Simulation summary

Calculations on hexagonal Ge₃Sn (space group P6₃mc) with GFN1-xTB (tight binding) yield a unit-cell volume of 209.3 Å³ and a number of formula units Z of 2.
Calculations on orthorhombic Cl₂O₄Sr (space group Ccce) with PET-OMAD-S+D3(BJ) (machine-learned potential) yield a unit-cell volume (28 atoms) of 422.7 Å³.
Calculations on rhombohedral Cd₃MgS₄ (space group R3̄m) with r²SCAN yield a unit-cell volume (hexagonal axes) of 472.1 Å³ and a number of formula units Z of 3.
With Tersoff (force field), we obtain for 4H-Si a unit-cell volume (8 atoms) of 160.3 Å³ and a volume per atom of 20.04 Å³.
With OFR2, we obtain for hexagonal BaGe₂ (space group P6/mmm) a unit-cell volume of 82.22 Å³ and a number of atoms in the cell of 3.
With HSE06+D3(BJ), we obtain for trigonal AlGeSbSe (space group P3m1) a unit-cell volume (4 atoms) of 103.8 Å³.
Calculations on Sc2ZrW2ReOs2 (space group R-3m) with r²SCAN yield a unit-cell volume (hexagonal axes, 72 atoms) of 1276 Å³.
With HISS, we obtain for SrRhP (space group P-6m2) a unit-cell volume (Z = 1) of 63.89 Å³.
With GGA-PBE, we obtain for NiPdGe2Co4O8 (space group C2/m) a unit-cell volume (32 atoms) of 334.0 Å³.
With r²SCAN, we obtain for monoclinic Au₄Pd₃Zn₂ (space group C2/m) a unit-cell volume (Z = 2) of 294.5 Å³.
Calculations on LaPbBi2 (space group P4/mmm) with MS-PBEl yield a unit-cell volume (4 atoms) of 122.4 Å³.
Calculations on BeCdSi2P4 (space group I-4) with HSE yield a unit-cell volume (Z = 2) of 301.6 Å³ and a volume per atom of 18.85 Å³.
With HSE12s+SOC, we obtain for hexagonal Ga₃Ge₂PdSc₃ (space group P6̄2m) a unit-cell volume (9 atoms) of 157.1 Å³ and a volume per atom of 17.45 Å³.
With MACE-MPA-0 (machine-learned potential), we obtain for orthorhombic CoScSi (space group Pnma) a unit-cell volume of 174.6 Å³, a number of formula units Z of 4 and a volume per atom of 14.55 Å³.
Calculations on Ga4NSb3 (space group P-4m2) with MACE-MPA-0 (machine-learned potential) (remark: doubtful: it relaxed to a cell whose proportions differ from the given one's by over 8%) yield a unit-cell volume (8 atoms) of 192.9 Å³ and a volume per atom of 24.11 Å³.
Calculations on cubic IrNbPb (space group F4̄3m) with PET-OMAD-S (machine-learned potential) yield a unit-cell volume of 246.1 Å³, a number of atoms in the cell of 12 and a volume per atom of 20.51 Å³.
With HSE, we obtain for hexagonal CaGa₁₂O₁₉ (space group P6₃mc) a unit-cell volume (64 atoms) of 660.5 Å³.
With r²SCAN, we obtain for orthorhombic S₃Sc₅ (space group Pnma) a unit-cell volume (Z = 4) of 574.4 Å³.
With PET-OMAD-S (machine-learned potential), we obtain for monoclinic AlAs₂In₃P₂ (space group Cm) a unit-cell volume of 405.3 Å³ and a number of formula units Z of 2.
Calculations on tetragonal CoNi₃ (space group I4/mmm) with GGA-PBEsol yield a unit-cell volume of 82.91 Å³ and a number of atoms in the cell of 8.
With GGA-PBEsol, we obtain for tetragonal Co₂FeNPt (space group P4/mmm) a unit-cell volume of 53.39 Å³ and a number of formula units Z of 1.
With PET-OMat-S (machine-learned potential), we obtain for monoclinic Mn₂Zn₅ (space group C2/c) (remark: not the ground state) a unit-cell volume (Z = 4) of 396.6 Å³.
With GGA-PBE, we obtain for orthorhombic NbO₄Sc (space group Pmc2₁) a unit-cell volume (12 atoms) of 135.3 Å³ and a volume per atom of 11.27 Å³.
With HSE, we obtain for orthorhombic Se₃Y₂ (space group Fddd) a unit-cell volume of 2325 Å³ and a number of atoms in the cell of 80.